{"formula": "Mg2Ge2PBi2As", "sg": "C2, No. 5", "xc": "r2SCAN", "unit-cell volume [Å³]": 449.8, "number of atoms in the cell": 16}